Calculated properties

Calculations on monoclinic Ca₅PuS₆ in C2/m, No. 12 with r2SCAN yield a magnetisation of 0.24 T and a spin polarisation at Fermi level of 75 %.
With r2SCAN, we obtain for cubic Ti₂VMo in Fm3̄m, No. 225 a magnetisation of 0.61 T and a spin polarisation at Fermi level of -16 %.
With r2SCAN, we obtain for monoclinic Ni₄Rh₃Ir₂ in C2/m, No. 12 a magnetisation of 0.62 T and a spin polarisation at Fermi level of -17 %.
With r2SCAN, we obtain for rhombohedral Zr₂V₃Mn in R3̄m, No. 166 a magnetisation of 0.20 T and a spin polarisation at Fermi level of -53 %.
Calculations on monoclinic Ba₃SrIr in Cc, No. 9 with r2SCAN+rVV10 yield a magnetisation of 0.012 T and a spin polarisation at Fermi level of 1 %.
Calculations on triclinic C₁₀H₈Cl₂CoN₂ in P1̄, No. 2 with r2SCAN+rVV10 yield a magnetisation of 0.14 T.
Calculations on rhombohedral Li₆PaO₆ in R3̄m, No. 166 with r2SCAN yield a magnetisation of 0.077 T and a spin polarisation at Fermi level of -80 %.
With r2SCAN, we obtain for orthorhombic Ni₂Ir in Cmcm, No. 63 a magnetisation of 0.63 T and a spin polarisation at Fermi level of -46 %.
With r2SCAN, we obtain for tetragonal Ni₆RhZn in P4/mmm, No. 123 a magnetisation of 0.62 T and a spin polarisation at Fermi level of -54 %.
Calculations on orthorhombic FeNi₁₂Rh₅ in Cmmm, No. 65 with r2SCAN yield a magnetisation of 0.93 T and a spin polarisation at Fermi level of -63 %.
With r2SCAN, we obtain for orthorhombic Y₂NiAlSi in Imm2, No. 44 a magnetisation of 0.048 T and a spin polarisation at Fermi level of 48 %.
Calculations on cubic ScZrCo₂ in Fm3̄m, No. 225 with r2SCAN yield a magnetisation of 0.22 T and a spin polarisation at Fermi level of 50 %.
With r2SCAN, we obtain for orthorhombic Ni₂Pt in Fmm2, No. 42 a magnetisation of 0.63 T and a spin polarisation at Fermi level of -72 %.
With r2SCAN+U+rVV10, we obtain for trigonal CsTlNiBr₆ in P312, No. 149 a magnetisation of 0.071 T.
With r2SCAN+U, we obtain for trigonal PbInNpBr₆ in P3̄1c, No. 163 a magnetisation of 0.13 T.
Calculations on rhombohedral CsCo₂PdCl₈ in R3̄, No. 148 with r2SCAN+U+rVV10 yield a magnetisation of 0.19 T.
Calculations on AgRhAsO6 in P-31c with r2SCAN yield a magnetisation of 0.12 T and a spin polarisation at Fermi level of -43 %.
With r2SCAN+U, we obtain for monoclinic SnV₃O₉ in Cc, No. 9 a magnetisation of 0.055 T.
Calculations on NaCe5S8 in I-4 with r2SCAN yield a magnetisation of 0.11 T.
Calculations on monoclinic GdSbAt₆ in C2, No. 5 with r2SCAN+rVV10 yield a magnetisation of 0.23 T.
Calculations on monoclinic Co₃Ni₂Pt in C2, No. 5 with r2SCAN yield a magnetisation of 1.27 T and a size of the spin polarisation at Fermi level of 62 %.
With r2SCAN, we obtain for tetragonal ScNi₂B₂ in I4/mmm, No. 139 a magnetisation of 0.069 T and a spin polarisation at Fermi level of 13 %.
Calculations on orthorhombic Cs₂NaCdAs₂ in Ibam, No. 72 with r2SCAN+rVV10 yield a magnetisation of 0.046 T and a spin polarisation at Fermi level of -34 %.
With r2SCAN, we obtain for tetragonal CoNi₁₂Rh₃ in P4/mmm, No. 123 a magnetisation of 0.94 T and a spin polarisation at Fermi level of -77 %.
With r2SCAN, we obtain for orthorhombic CrCo₅Pt₆ in Immm, No. 71 a magnetisation of 0.63 T and a spin polarisation at Fermi level of -59 %.
Calculations on triclinic HgPuH₂Cl₈ in P1̄, No. 2 with r2SCAN+rVV10 yield a magnetisation of 0.16 T.
Calculations on trigonal Ce₃IBr₇ in P3m1, No. 156 with r2SCAN+rVV10 yield a magnetisation of 0.11 T and a spin polarisation at Fermi level of 100 %.
Calculations on Rb2K3O3 in Cm with r2SCAN+rVV10 yield a magnetisation of 0.051 T and a spin polarisation at Fermi level of -100 %.
Calculations on trigonal Ba₆Rh₂Pt in P3̄1m, No. 162 with r2SCAN yield a magnetisation of 0.029 T and a spin polarisation at Fermi level of -13 %.
With r2SCAN, we obtain for TaCo9Al2 in P4/mmm a magnetisation of 1.13 T and a spin polarisation at Fermi level of -22 %.
With r2SCAN+U, we obtain for triclinic CuCrF₆ in P1̄, No. 2 a magnetisation of 0.12 T.
Calculations on monoclinic Ni₅Pd₁₂Pt in C2/m, No. 12 with r2SCAN yield a magnetisation of 0.42 T and a spin polarisation at Fermi level of -68 %.